HSE06 hybrid DFT gives Ti<sub>4</sub>Pt<sub>3</sub> (R-3, rhombohedral) an electronic density of states near the Fermi level (within about 0.4 eV) of 0.666 states/eV per atom. rMS-RPBEl predicts that BaPt<sub>4</sub>In (F-43m, cubic) (remark: doubtful) has an electronic density of states near the Fermi level (within about 0.4 eV) of 0.377 states/eV per atom. PBEsol+D3 gives Au2Zn3Cu3 (Pmmm) (1 + 1 superlattice) an electronic density of states near the Fermi level (within about 0.4 eV) of 0.284 states/eV per atom. optB88-vdW gives MgLaAgSi<sub>2</sub> (I-4m2, tetragonal) an electronic density of states near the Fermi level (within about 0.4 eV) of 0.407 states/eV per atom. r2SCAN+D3(BJ) predicts that Hf<sub>3</sub>Sn<sub>3</sub>S<sub>2</sub>Se<sub>10</sub> (Cm, monoclinic) has an electronic density of states near the Fermi level (within about 0.4 eV) of 0.200 states/eV per atom. HSE06 hybrid DFT predicts that DyAgCu4 (F-43m) (remark: doubtful: the cells may be in different spin or electronic states, so their differences needn't come from the stated change) has an electronic density of states near the Fermi level (within about 0.4 eV) of 0.751 states/eV per atom, a degree of spin polarisation around E<sub>F</sub> of -44.37 % and a largest atomic spin magnetic moment of 4.563 Bohr magnetons. optPBE-vdW predicts that Ba<sub>8</sub>Ir<sub>4</sub>Cu<sub>3</sub>Au (R3m, rhombohedral) has an electronic density of states near the Fermi level (within about 0.4 eV) of 0.685 states/eV per atom. BEEF-vdW predicts that FeCoPd<sub>4</sub>Ni<sub>10</sub> (C2/m, monoclinic) ([010] axis strained uniaxially by +0.5%) has an electronic density of states near the Fermi level (within about 0.4 eV) of 1.226 states/eV per atom, a degree of spin polarisation around E<sub>F</sub> of -57.79 % and a largest atomic spin magnetic moment of 2.749 Bohr magnetons. DFT-LDA gives Co4LiGaGe2 (P4/mmm) (1 + 1 superlattice) an electronic density of states near the Fermi level (within about 0.4 eV) of 0.608 states/eV per atom. HSE06 hybrid DFT predicts that a neutral selenium monovacancy (next to 2 Nb and 1 Pd) in PdNb<sub>2</sub>S<sub>2</sub>Se<sub>4</sub> (C2/m, monoclinic) (27-atom host supercell) has an electronic density of states near the Fermi level (within about 0.4 eV) of 0.269 states/eV per atom. DFT-LDA gives MgInSc<sub>2</sub>Ni (Cmcm, orthorhombic) an electronic density of states near the Fermi level (within about 0.4 eV) of 0.621 states/eV per atom. HSE06 hybrid DFT predicts that a neutral germanium monovacancy (site 3 of 3) in La<sub>2</sub>Ir<sub>3</sub>RhGe<sub>4</sub> (P-4m2, tetragonal) (30-atom host supercell) has an electronic density of states near the Fermi level (within about 0.4 eV) of 0.402 states/eV per atom.